* KNaTiS3 (space group Cmcm): r²SCAN+rVV10 shifted to the HSE06 gap long-wavelength refractive index 2.23, optical permittivity ε_opt 4.97, index of refraction at 589 nm 2.48, birefringence in the long-wavelength limit 0.231, birefringence Δn at 589 nm 0.444, threshold energy for direct absorption of 1 per micrometer 2.43 eV
* Sc5Zr5As6 (space group Amm2): r²SCAN orbital-resolved DOS at EF for Sc 3d (eV⁻¹ per Sc atom) 0.56, orbital-resolved DOS at EF for Zr 4d (eV⁻¹ per Zr atom) 0.69, orbital-resolved DOS at EF for As 4s (eV⁻¹ per As atom) 0.007, orbital-resolved DOS at EF for As 4p (eV⁻¹ per As atom) 0.065
* Ge/Si on Si0.25Ge0.75(110): HSE06 with spin–orbit coupling band offset CBM(Si) − CBM(Ge) -0.428 eV, band offset VBM(Ge) − VBM(Si) 0.691 eV, calculated energy gap of Ge 0.646 eV, calculated energy gap of Si 0.909 eV; vs experimental value: the interface of Ge with Si: conduction band offset 0.16 eV (in size, average, amorphous or crystalline overlayers on (111), photoemission); the interface of Si with Ge: valence band offset 0.83 eV (Ge's edge is the higher, (100) face, pseudomorphic, strained Ge on Si substrate, X-ray photoelectron spectroscopy)
* PdPt3Al8 (space group Pm-3m): r²SCAN calculated energy band gap 0.00 eV
* Cm₆TeO₁₂ (space group R3̄): r²SCAN incompressibility 139 GPa
* Cs₃ErTe₃ (space group C2/m): HSE06 (remark: 4f levels left out) calculated energy band gap 2.86 eV
* HfPtS₆Zr (space group P3m1), with the lattice vectors of HfTiPtS₆: LDA calculated energy band gap 0.00 eV
* Se₂Ta (space group R3̄m), +3% biaxial strain parallel to (0001), zero out-of-plane strain: optB88-vdW softest optical mode frequency at q = 0 (negative if unstable) 128.3 cm⁻¹
* DyNiSi₂ (space group Cmcm): r²SCAN Ni-site Vzz -0.50 ×10²¹ V/m², EFG asymmetry (Ni) 0.43, magnitude of e²qQ/h at the Ni site 1.95 MHz, highest NQR transition frequency for Ni 1.01 MHz
* ZB InP, vacancy-Se pair (v(P)–Se(P)): HSE06 pair binding energy (Fermi level at the valence band maximum, isolated defects minus complex) -0.65 eV, pair binding energy (Fermi level in the middle of the gap, isolated defects minus complex) -0.08 eV
* δ-CW, +1.5% biaxial strain parallel to (112̄0), zero out-of-plane strain: r²SCAN ⟨dNN⟩ 2.219 Å, shortest W–neighbor distance in the first coordination shell 2.219 Å, largest W–ligand distance in the first coordination shell 2.230 Å
* La3Au3Sb4 (space group I-43d): r²SCAN and r²SCAN+rVV10 maximum Pockels coefficient r_max 0.37 pm/V, (n³r)_max 40.1 pm/V, maximum n³r/ε with ε along the applied field 1.44 pm/V, optical refractive index 4.756
* Sm3Tl5 (space group Cmcm), (110) surface, ending in Tl over Tl and 2 Sm: r²SCAN electron work function 3.65 eV
* PrRhI (space group P4/nmm): r²SCAN+D4 E_exfol 13.8 meV/Å², exfoliation energy without dispersion correction 3.83 meV/Å²
* HfSi (space group Cmcm): r²SCAN rigidity modulus 102 GPa, Young's modulus E 253 GPa, Poisson's ratio ν 0.24, ρ 10.2 g/cm3, bulk modulus (K) 161 GPa, AU 0.63; vs experimental value: HfSi (FeB type, Pnma): density 10.27 g/cm³
* Ag₂Co₃Cu₂ (space group Cm): EAM (force field) softest optical mode frequency at q = 0 (negative if unstable) 80.77 cm⁻¹
* Cu2HgSnSe4 (space group Pmn21): r²SCAN+rVV10 density of states at the Fermi energy including spin-orbit interaction 0.00 per eV per atom
* AgAl₂Ti (space group P4/mmm): r²SCAN CIELAB lightness L* 74, a* (CIELAB colour) -3, colour coordinate b* 4, chroma in the CIE L*a*b* colour space 5
* IIn (space group Cmcm): rVV10 heat of formation -0.53 eV per atom; vs experimental value: formation enthalpy -27.8 kcal/mol, or -0.603 eV/atom (298 K)
* In₃Pd₇Pt₂ (space group Fmmm): r²SCAN average interband dielectric loss factor ε″ over the 800–2500 nm band 29
* O₄SeTe (space group Cc), electrons: HSE06 with spin–orbit coupling Seebeck coefficient at 300 K and a carrier concentration of 1e+18 cm⁻³ -592 μV/K, Seebeck coefficient at 300 K and a carrier concentration of 1e+19 cm⁻³ -394 μV/K, Seebeck coefficient at 300 K and a carrier concentration of 1e+20 cm⁻³ -200 μV/K, Seebeck coefficient at 300 K and a carrier concentration of 1e+21 cm⁻³ -47 μV/K
* orthorhombic yttrium orthoaluminate (100) deposited on orthorhombic dicalcium silicide (011): r²SCAN+rVV10 with HSE06 band edges band offset VBM(YAlO₃) − VBM(Ca₂Si) -5.23 eV, band offset CBM(YAlO₃) − CBM(Ca₂Si) 1.45 eV
* Zr3Co (space group I-42m): r²SCAN electronic density of states at the Fermi level N(EF) 1.07 per eV per atom
* C₂SbSc₄ (space group Cmcm): r²SCAN heat of formation -0.79 eV per atom
* BiMnO₄ (space group I4₁/amd): r²SCAN+U shortest Mn–O distance 1.70 Å, shortest Bi–O distance 2.39 Å
* Ge₄Ir₃PdY₂ (space group P4̄m2): r²SCAN electronic density of states at the Fermi level N(EF) 0.44 per eV per atom
* F₆FeTi (space group Immm): HSE06 calculated energy band gap 2.14 eV
* Hf₃N₄Sc₂ (space group P3̄m1), neutral missing N atom (v(N)), 2c site (0, 0, 0.3), under N-rich conditions: r²SCAN unrelaxed E_form 4.65 eV, total magnetic moment change ΔM 0.0 μ_B
* Cu₃Ir₂Sc₄ (space group P3̄m1): r²SCAN bare intraband plasma frequency ħω_p 3.16 eV, minimum principal-axis bare plasma energy ħω_p,min 3.06 eV, lowest plasmon energy 12.89 eV, negative of the ratio of the real to the imaginary part of the permittivity at 633 nm 0.19, solar absorptance αs (opaque) 43 %, daylight transmittance of a 10 nm film 31 %
* At₂La₂Pb (space group P3̄m1): r²SCAN+rVV10 energy separation ΔE to the next valence band 0.00 eV
* Ir₃Mg₂PtSn₄ (space group P4̄m2): r²SCAN Mg-site Vzz 1.92 ×10²¹ V/m², EFG asymmetry (Mg) 0.03, magnitude of e²qQ/h at the Mg site 9.25 MHz, highest NQR transition frequency for Mg 2.77 MHz
* InBF4 (space group Pnma), (001) surface, ending in F over F and In, from the bulk band edges: HSE06 valence band maximum below the vacuum level 7.50 eV